- O1 Sb1 Se1 in #5, at 600 K: r2SCAN+rVV10 lattice component of thermal conductivity (κl) 1.0 W/(m·K), monoisotopic lattice thermal conductivity 1.0 W/(m·K), κph with boundary scattering for 100 nm grains 0.91 W/(m·K), thermal diffusivity α (lattice only) 0.54 mm²/s, constant-volume heat capacity 1.89 MJ/(m³ K), heat-capacity-weighted phonon–phonon linewidth in per cent of frequency 5.8
- Ga4 S7 Sr1 in #31, at 600 K: r2SCAN meta-GGA lattice contribution to the thermal conductivity parallel to a 0.52 W/(m·K), lattice thermal conductivity along the b axis 0.73 W/(m·K), lattice part of the thermal conductivity along c 0.62 W/(m·K)
- Ce1 Cs2 La2 S6 in #12, at 600 K: r2SCAN+rVV10 lattice component of thermal conductivity (κl) 1.1 W/(m·K), monoisotopic lattice thermal conductivity 1.1 W/(m·K), κph with boundary scattering for 100 nm grains 0.94 W/(m·K), thermal diffusivity α (lattice only) 0.89 mm²/s, constant-volume heat capacity 1.20 MJ/(m³ K), heat-capacity-weighted phonon–phonon linewidth in per cent of frequency 4.0
- Ba1 Ca1 O9 P2 V1 in #14, at 600 K: r2SCAN+U lattice contribution to the thermal conductivity parallel to a 0.99 W/(m·K), lattice thermal conductivity along the b axis 1.0 W/(m·K), lattice part of the thermal conductivity along c 1.1 W/(m·K)